Simulation summary

tetragonal Nb$_5$Mo$_3$ [P4/mmm], biaxially strained by -2% in the (100) plane / HISS / density of states within about 0.2 eV of the Fermi level: 0.671 states/eV per atom / energy relative to the unstrained cell: 16.89 meV/atom / mean in-plane stress, positive in tension: -8.361 GPa
Sr2IrGe [Amm2] / MACE-MPA-0 (machine-learned potential) / volume: 28.6 Å³ per atom
monoclinic Na$_3$BP$_2$ [P2$_1$/c], $\mathrm{Gd_{Na}}$, on the 4e position, fractional coordinates 0.24, 0.07, 0.98 / r²SCAN with HSE06 band edges / unpaired electrons outside 4f shells (charge +2): 0.00 / unpaired electrons outside 4f shells (charge +1): 1 / unpaired electrons outside 4f shells (charge -1): 1
tetragonal LaZnSbO [P4/nmm], $\mathrm{V_{Sb}}$, growth conditions giving the lowest defect formation energy / r²SCAN with HSE06 band edges / formation energy with Fermi level in mid gap: 1.24 eV
monoclinic Zr$_2$Rh$_2$Ga$_3$ [C2/m] / r2SCAN meta-GGA / plasma frequency: 4.14 eV / rms Fermi velocity: 4.74 ×10⁵ m/s / resistivity times mean free path: 15.3 ×10⁻¹⁶ Ω m² / lowest plasma frequency: 2.67 eV / highest plasma frequency: 4.74 eV / resistivity times mean free path along best axis: 11.2 ×10⁻¹⁶ Ω m²
monoclinic AgCdInS$_3$ [Cm], $\mathrm{N_{S}}$, Wyckoff 2a (0.17, 0, 0.91), at the chemical potential limit that most favors the defect / r²SCAN+rVV10 with HSE06 band edges (remark: further charges may be stable) / formation energy with Fermi level in mid gap: 3.41 eV
orthorhombic Sn$_3$Si$_2$ [Imma] / SevenNet-0 (machine-learned potential) / bulk modulus: 52 GPa
Cu(NH3)2Br [C2/c], (110) surface, ending in 2 H over Br, from the bulk band edges / r²SCAN+rVV10 / surface electron affinity: 2.31 eV
monoclinic Sr$_6$P$_2$NS [P2$_1$/c] / r²SCAN+rVV10 / field gradient Vzz (S): -2.43 ×10²¹ V/m² / field gradient's asymmetry (S): 0.89 / quadrupole coupling size (S): 4.08 MHz / highest NQR line (S): 2.29 MHz
triclinic Tl$_2$HgZn$_2$I$_6$ [P$\bar{1}$] / r²SCAN+rVV10 / computed band gap: 2.72 eV
trigonal C$_7$H$_3$N$_2$NaO$_6$ [P3$_1$21] / r²SCAN+rVV10 and r²SCAN / strongest infrared line: 1641 cm-1 / strongest infrared line's intensity: 597 km/mol / total infrared intensity: 5386 km/mol / highest polar longitudinal frequency: 3246 cm-1
hexagonal Ba$_3$V$_2$O$_3$S$_4$ [P6$_3$] / r2SCAN meta-GGA / electrons per atom (filled shells, Ba 5p): 5.9 / band centre from the valence band top (filled shells, Ba 5p): -12.81 eV / electrons per atom (filled shells, V 3d): 3.3 / band centre from the valence band top (filled shells, V 3d): -3.51 eV / electrons per atom (filled shells, O 2p): 4.9 / band centre from the valence band top (filled shells, O 2p): -4.56 eV
C2H3N [Cmc21], at 3 GPa / r²SCANh / computed smallest direct gap: 7.642 eV
monoclinic Rb$_2$SrZn$_2$S$_4$ [C2/m] / TASK / mean electron mass: 0.57 electron masses
orthorhombic NbV$_5$Mo$_6$ [Immm] / r2SCAN meta-GGA / nearest neighbours (V–Mo): 2.61 Å / nearest neighbours (Nb–Mo): 2.69 Å
monoclinic Ir$_2$Cu$_2$Rh [C2/m] / PET-OMat-S (machine-learned potential) / volume: 13.6 Å³ per atom
yttrium manganese silicide YMn3Si2 [No. 12] / r2SCAN meta-GGA / elastic constant (C44): 73.1 GPa / elastic constant (C55): 73.4 GPa / elastic constant (C66): 86.8 GPa / elastic constant (C15): -17.2 GPa / elastic constant (C25): 17.5 GPa / elastic constant (C35): 11.0 GPa
inverse Heusler Mn$_2$NiGa [F$\bar{4}$3m] / r2SCAN meta-GGA / unscreened plasma energy of free electrons: 4.26 eV / lowest plasmon: 15.09 eV / sunlight absorbed by an opaque piece: 48 % / daylight through a 10 nm film: 31 % / mean interband ε2 from 800 to 2500 nm: 26
(100)-oriented orthorhombic Ba$_2$TaO$_3$N surface [Cmcm], BaO-terminated, with TaON beneath / r2SCAN meta-GGA / tensile surface stress averaged over directions: 1.0 N/m
La$_2$O$_3$ glass, $\mathrm{Sb_{La}}$ / HSE06 hybrid DFT (remark: this method failed its lab check; a learned potential made the glass) / standard deviation over sites of the transition level above valence band (+2/+1): 0.39 eV / standard deviation over sites of the transition level above valence band (+1/0): 0.44 eV / standard deviation over sites of the transition level above valence band (0/-1): 0.29 eV / standard deviation over sites of the transition level above valence band (+2/0): 0.38 eV
orthorhombic ScPoI [Pmmn] / r²SCAN+rVV10 / field gradient Vzz (Sc): 1.81 ×10²¹ V/m² / field gradient's asymmetry (Sc): 0.38 / quadrupole coupling size (Sc): 9.62 MHz / highest NQR line (Sc): 2.03 MHz / field gradient Vzz (Po): 9.80 ×10²¹ V/m² / field gradient's asymmetry (Po): 0.37
monoclinic C$_5$H$_{10}$Br$_2$O$_2$ [P2$_1$/c] / r²SCAN+rVV10 shifted to the HSE06 gap / refractive index at 589 nm (along b): 1.63 / refractive index at 589 nm (at 38° from c): 1.70 / refractive index at 589 nm (at 25° from a): 1.74
NaEr(SO4)2 [P21/m] / r2SCAN meta-GGA / mean Bader charge (Na): 0.91 e / mean Bader charge (Er): 2.34 e / mean Bader charge (S): 4.10 e / mean Bader charge (O): -1.43 e
CaCuSF [P4/nmm] / r²SCAN+rVV10 / largest acousto-optic figure of merit for longitudinal sound: 1.79 10⁻¹⁵ s³/kg / largest Brillouin figure n⁷p²/ρv: 146 10⁻⁹ m² s/kg / change of the mean refractive index with pressure: 2.60 10⁻³ per GPa / largest stress-optic coefficient: 10.5 per TPa